Simulation summary

| Formula | Space group | Case | Method | Remark | Result |
|---|---|---|---|---|---|
| CaSc$_2$Au$_2$ | P4/mbm | - | r2SCAN meta-GGA | - | ratio of absorption cross-section to particle volume for a small sphere suspended in water at wavelengths of 400 to 700 nm 32 μm²/μm³; ratio of absorption cross-section to particle volume for a small sphere suspended in water at wavelengths of 700 to 1350 nm 5.6 μm²/μm³ |
| (001)-oriented MnSi$_2$ surface | I4/mmm | 7.3 Å film | BLYP+SOC | - | calculated bandgap 0.00 eV |
| orthorhombic SnSe | Pnma | - | r2SCAN meta-GGA | - | magnetic moment 0.00 μB/atom |
| monoclinic SF$_6$ | - | vacancy on the fluorine sublattice, site 4i at 0.07 0 0.29, in the growth that favours it most | r²SCAN+rVV10 with HSE06 band edges | - | defect formation energy at mid-gap 1.22 eV |
| amorphous O-Zr (33.3 at.% Zr, balance O) | - | bromine atom occupying an oxygen site | HSE06 hybrid DFT | this method missed its lab check; a learned potential made the glass | site-to-site standard deviation of the vertical transition level (0 → +1) relative to the valence band maximum 0.38 eV |
| ZrNiCuGa | F$\bar{4}$3m | - | r2SCAN meta-GGA | - | ε$_2$ at 0.5 eV excluding the intraband (Drude) term 2.1; ε$_2$ at 0.75 eV excluding the intraband (Drude) term 43; ε$_2$ at 1 eV excluding the intraband (Drude) term 40; ε$_2$ at 1.25 eV excluding the intraband (Drude) term 28; ε$_2$ at 1.5 eV excluding the intraband (Drude) term 22; ε$_2$ at 2 eV excluding the intraband (Drude) term 15 |
| Ni$_2$Cu$_3$In | P6/mmm | - | r2SCAN meta-GGA | - | shear modulus of elasticity 58.6 GPa; elastic modulus 155 GPa; transverse contraction ratio 0.33; crystallographic density D$_x$ 8.87 g/cc; bulk modulus under hydrostatic loading 149 GPa; universal elastic anisotropy (A$_U$) 0.28 |
| SrSnS$_3$ | Pnma | - | HSE06 hybrid DFT | - | calculated bandgap 1.61 eV |